Calculated properties

compound, symmetry, case, functional, remark, result
Ca2Ge4Ir3Zn, No. 115, -, r2SCAN meta-GGA, -, density of states at the Fermi level with spin-orbit coupling 0.49 per eV per atom
BaCaNi3Ge2, Pmma, -, r2SCAN meta-GGA, -, formation enthalpy -0.45 eV atom⁻¹
CuFe3Pd4, No. 123, -, r2SCAN meta-GGA, -, Fe 3d partial density of states at the Fermi level per eV per Fe atom 0.86; Pd 4d partial density of states at the Fermi level per eV per Pd atom 0.21; Cu 3d partial density of states at the Fermi level per eV per Cu atom 0.19
AgS12Ti6, No. 12, -, r2SCAN meta-GGA, -, C11 37.1 GPa; C12 16.7 GPa; C13 30.8 GPa; C22 143 GPa; C23 31.1 GPa; C33 104 GPa
GaGeTi4, No. 187, fixed Ti4GaSn cell, HSE06 hybrid DFT, "doubtful: the k-mesh, or the interpolation on it, may be too coarse", density of states within about 0.2 eV of the Fermi energy 0.597 states/eV per atom
AsCa8I4P3, No. 166, "oxygen dopant on an arsenic site, Δμ at the growth limit of lowest defect ΔHf", r²SCAN+rVV10 with HSE06 band edges, further charges may be stable, defect formation energy with EF halfway between the VBM and CBM 0.78 eV
CuNiF4, P21/c, "(100) surface, ending in F over Cu, from the bulk band edges", r²SCAN+U, -, surface electron affinity (EA) 5.30 eV
ordered MgTe0.25Se0.75, No. 160, T = 300 K, r²SCAN+rVV10, -, frequency at 50% cumulative lattice thermal conductivity for 100 nm grains 66 1/cm; frequency at 90% cumulative lattice thermal conductivity for 100 nm grains 110 1/cm
Cl6ErLiRb2, No. 225, -, r²SCAN+rVV10, 4f levels left out, E_hull 0.0 meV/atom; mass density 3.49 g/cc
CdDy2Pd2, No. 127, -, r2SCAN meta-GGA, -, Bader partial charge averaged over Dy sites 1.56 e; Bader partial charge averaged over Pd sites -1.34 e; Bader partial charge averaged over Cd sites -0.45 e
ordered RhIn0.8Ga0.2, No. 123, -, r2SCAN meta-GGA, -, maximum ρλ over the transport axes 17.7 ×10⁻¹⁶ Ω m²
InGa2Al2P5, R3m, -, r2SCAN meta-GGA, -, softest optical mode frequency at q = 0 (negative if unstable) 50.63 1/cm; directionally averaged lattice thermal conductivity κL at 300 K 35.13 W m⁻¹ K⁻¹; κ_lat ⊥ c at 300 K 43.67 W m⁻¹ K⁻¹; directionally averaged lattice thermal conductivity at 300 K without isotope scattering 36.00 W m⁻¹ K⁻¹
CuNi2O4, Fd-3m, -, r²SCAN+U, -, incompressibility 187 GPa
Cl5MnRb2, No. 107, -, r²SCAN+U+rVV10, -, TC 48 K; mean-field ordering temperature 62 K; Weiss constant θ 62 K; energy width of the spin-wave spectrum 16 meV; magnon stiffness 61 meV Å²; micromagnetic exchange stiffness 0.41 pJ/m
Al2CuF2O7Si2, No. 62, -, r2SCAN meta-GGA, -, G-modulus 85.6 GPa; Young's modulus 213 GPa; Poisson's ratio (μ) 0.24; mass density 3.63 g/cc; incompressibility K 136 GPa; Ranganathan–Ostoja-Starzewski anisotropy index 0.25
AsPPt, No. 198, -, r2SCAN meta-GGA, signs depend on the cell's orientation, electronic EO coefficient r41^el 0.25 pm/V
ilmenite NaBiO3, R-3, -, a fit to the RPA's screening (on r²SCAN's bands), -, range-separation parameter μ 1.29 Å⁻¹
LaMg3Sb3, R-3, at 600 K, r²SCAN+rVV10, -, median mean free path of heat-carrying phonons 37 nm; median group velocity of heat-carrying phonons 2.2 km s⁻¹; median lifetime of heat-carrying phonons 17 ps
alpha-MoSi2, I4/mmm, -, r2SCAN meta-GGA, -, "absorption cross section per particle volume (C_abs/V) for a small sphere immersed in water, 400 to 700 nm 3.0 μm²/μm³; absorption cross section per particle volume (C_abs/V) for a small sphere immersed in water, 700 to 1350 nm 1.3 μm²/μm³"
Si2N2O, Cmc21, -1.5% uniaxial strain along [001], PET-OMat-S (machine-learned potential), -, directionally averaged lattice thermal conductivity κL at 300 K 72.44 W m⁻¹ K⁻¹; directionally averaged lattice thermal conductivity at 300 K without isotope scattering 73.53 W m⁻¹ K⁻¹
LaNi2Y3, No. 12, -, r2SCAN meta-GGA, -, net magnetic moment μ 0.06 Bohr magnetons per atom
Au2La5Ni2, No. 64, -, r2SCAN meta-GGA, -, number of 5d electrons per lanthanum atom in filled states 2.3; mean energy of the filled lanthanum 5d states measured from the Fermi level -1.80 eV; number of 4f electrons per lanthanum atom in filled states 0.2; mean energy of the filled lanthanum 4f states measured from the Fermi level -1.64 eV; number of 3d electrons per nickel atom in filled states 8.8; mean energy of the filled nickel 3d states measured from the Fermi level -1.96 eV
AlCrNiO4, No. 76, -, r²SCAN+U, -, μ_Ni -1.66 μB; μ_Cr 2.43 μB
Ba2Ga3SiZn4, No. 115, -, r2SCAN meta-GGA, -, wavelength of the reflectance dip 540 nm; R_min at the reflectivity dip 51 %
Ca12Cr11O48Ta, No. 21, -, r²SCAN+U, the magnetic order is undecided, net magnetic moment μ 0.01 Bohr magnetons per atom
AlBa2InO5, No. 42, -, r²SCAN+D3(BJ), -, electron effective mass m* 0.49 m0
RuSi2Zr, No. 166, -, PET-OMat-S (machine-learned potential), -, incompressibility 157 GPa
GaInO5Sr2, No. 36, -, r2SCAN meta-GGA, -, electronic dielectric constant 3.84; phonon contribution to the static permittivity 8.93; refractive index n 1.96; birefringence magnitude 0.077; normal-incidence reflectance below the band gap 0.105; electronic polarizability αe 14.3 Å³ per formula unit
ordered Sr0.75Ca0.25F2, No. 221, -, G0W0+BSE, -, refractive index at 589 nm including excitonic effects 1.514
Cl5Cs2MoS, No. 107, -, HSE06 hybrid DFT, -, theoretical direct band gap 2.18 eV
CsCl-type VTc(100)/tetragonal Sr4As2O(001), -, -, r²SCAN+rVV10 with HSE06 band edges, this method failed a lab check: a barrier's change between two metals on one substrate, Schottky barrier Φn 0.20 eV; Schottky barrier Φp 1.54 eV
Fe8Al3, R-3m, (0001) surface, r2SCAN meta-GGA, -, vacuum work function 4.24 eV